InTi₂BaO₆ (Cm) by AM05 => largest spin moment on one atom 0.486 μB